Formula & Symmetry & Functional & Result \\
\hline
PbCdTeO$_{6}$ & P312 & MS0 & cell volume 123.6 Å³; number of atoms in the cell 9 \\
CuHgSeI & P3m1 & r2SCAN+rVV10 & unit cell volume 112.0 Å³; number of atoms in the cell 4 \\
Hg$_{8}$Cd$_{2}$SeS$_{3}$Te$_{6}$ & Pm & PET-MAD-S 1.6 (machine-learned potential) & cell volume V (20 atoms) 638.9 Å³; volume per atom 31.94 Å³ \\
B2 MoW & - & PBEsol & conventional cell volume 30.99 Å³; number of formula units Z 1 \\